a photovoltaic cell's simulation (drift-diffusion, with HSE06's gap and AMSET on r2SCAN's bands) run on MgGa2GeN4 (Pmn21), light: 520, lifetime: 1, gap: HSE06, bands: semilocal finished: optical-to-electrical conversion efficiency under 520 nm laser irradiation = 0.00 %